DFT results

NiCo3La2Si4 (P-4m2) by r2SCAN => formation energy per atom -0.69 eV per atom
tetraberyllium boride (P4/nmm) by MS2 => formation energy per atom 0.01 eV per atom; vs measured: formation enthalpy = -18.8 kcal/mol (298 K)
TlKO2 (R-3m) by r2SCAN => formation energy per atom -1.18 eV per atom
Mo2VSn2S10 (P-3m1) by TM (remark: doubtful: it includes the strain energy of another functional's geometry) => formation energy per atom -0.60 eV per atom